First-principles data

Ti₈Pt₈Si₇As (F4̄3m, no. 216) by PBEsol => magnetic moment per formula unit 0.00 μB
Ba₂₁P₄S₁₄ (C2/m, no. 12) by r²SCAN+rVV10 (remark: the magnetic order is undecided) => net magnetic moment 1.71 μB/formula unit